Within MACE-MPA-0 (machine-learned potential), Fe4Co2PdNi [P4mm] (-2% uniaxial strain along [110]) is found to have an energy relative to the unstrained cell of 1.307 meV/atom and a uniaxial stress, positive in tension of -1.543 GPa.

rhombohedral Ga2O3 [R3m, no. 160] (-1.5% (0001) biaxial strain) was studied in BEEF-vdW, where its energy relative to the unstrained cell equals 7.081 meV/atom and its mean in-plane stress, positive in tension equals -6.871 GPa.